DFT results

Calculations on CoH6La [R-3m] (-1.5% biaxial strain in the (0001) plane) with DFT (PBEsol) yield a static dielectric constant of 26.7.